First-principles data

Task: estimate the r²SCAN result for TaNbW (space group I4mm).
Answer: magnetic moment per formula unit 0.00 μB

Q: What does r²SCAN+rVV10 give for AgCd2TaF6 (space group P-31m)?
A: The magnetic moment per formula unit is 0.00 μB.

Q: What does r²SCAN give for CaPbS2 (space group P4/nmm)?
A: The total magnetic moment per formula unit is 0.00 μB.

Q: What does r²SCAN+U give for Cr2La2BaO7 (space group I4/mmm)?
A: The total magnetic moment is 0.00 μB per formula unit.

Q: What does r²SCAN give for Sc5Sb4Te (space group Immm)?
A: The magnetic moment is 0.00 μB/formula unit.

Q: What does r²SCAN give for Li3Sc2As3 (space group R-3m)?
A: The total magnetic moment is 0.00 μB/formula unit.

Task: estimate the HSE result for Y2TiAu6 (space group P6/mmm) (remark: another spin order may be lower).
Answer: total spin moment per formula unit 1.73 μB

Task: estimate the r²SCAN result for Ti3Na5O8 (space group F222) (remark: the magnetic order is undecided).
Answer: magnetic moment 1.00 μB per formula unit

Task: estimate the r²SCAN+rVV10 result for MoMn2S4Se2 (space group P3m1) (remark: another spin order may be lower).
Answer: net moment 6.00 μB/formula unit

Q: What does r²SCAN give for Ni2Mn3 (space group P4/mmm)?
A: The magnetic moment is 13.19 μB per formula unit.

Q: What does r²SCAN give for GdRbO2 (space group R-3m)?
A: The magnetic moment is 0.00 μB/formula unit.

Task: estimate the GGA-PBEsol result for K2NaFeBr6 (space group Fm-3m) (remark: not the ground state).
Answer: total spin moment per formula unit 5.0 μB

Q: What does r²SCAN give for Cu4SrAs2 (space group R-3m)?
A: The net magnetic moment is 0.00 μB/formula unit.

Q: What does r²SCAN+rVV10 give for Cu2SeS (space group P-4m2)?
A: The net magnetic moment per formula unit is 0.00 μB.

Task: estimate the r²SCAN result for Ni9Al8Si8 (space group F-43m).
Answer: net moment 0.00 μB/formula unit

Q: What does r²SCAN give for GaCdLiF6 (space group P312)?
A: The total magnetic moment is 0.00 μB/formula unit.

Q: What does r²SCAN give for Mo2V2LaBa3O12 (space group Pn-3m)?
A: The total magnetic moment is 0.00 μB/formula unit.

Task: estimate the r²SCAN result for Cd4MgSc3 (space group I4/mmm).
Answer: total spin moment per formula unit 0.00 μB

Q: What does HSE give for FeMn2Pt2Ni4 (space group Immm) (remark: not the ground state; doubtful: it relaxed to a cell whose proportions differ from the given one's by over 8%)?
A: The magnetic moment is 15.54 μB/formula unit.

Task: estimate the r²SCAN result for Pt3Ni2 (space group P-3m1).
Answer: magnetic moment 0.00 μB per formula unit

Q: What does r²SCAN+rVV10 give for Sc7Si2Te2 (space group Imm2) (remark: the magnetic order is undecided)?
A: The magnetic moment is 0.00 μB/formula unit.

Q: What does r²SCAN+D4 give for AuCl (aurous chloride) (space group I41/amd)?
A: The net moment per formula unit is 0.00 μB.

Task: estimate the r²SCAN result for KGdO2 (space group R-3m).
Answer: total spin moment 0.00 μB/formula unit

Task: estimate the DFT-LDA result for RuTaBa2O6 (space group P4/mmm).
Answer: net magnetic moment 0.39 μB/formula unit

Q: What does r²SCAN give for Rb2WO6Te (space group R3m)?
A: The magnetic moment is 0.00 μB per formula unit.

Q: What does GGA-PBE give for PtNa2O3 (space group C2/m)?
A: The magnetic moment is 0.00 μB per formula unit.

Task: estimate the r²SCAN+rVV10 result for Hg4Ga2Te6IBr (space group Cm).
Answer: net moment 0.00 μB per formula unit

Q: What does AM05 give for Gd2O3 (space group Ia-3)?
A: The net moment is 0.00 μB/formula unit.

Q: What does r²SCAN give for AuV3N (space group Imma)?
A: The magnetic moment is 0.00 μB/formula unit.

Task: estimate the r²SCAN result for Li8As2Te (space group R-3m).
Answer: magnetic moment 0.00 μB/formula unit

Q: What does r²SCAN give for Gd2ZnPo2O14S2 (space group P-1)?
A: The net magnetic moment is 0.00 μB/formula unit.

Q: What does r²SCAN give for MnTlCl4 (space group R-3)?
A: The total magnetic moment is 4.00 μB/formula unit.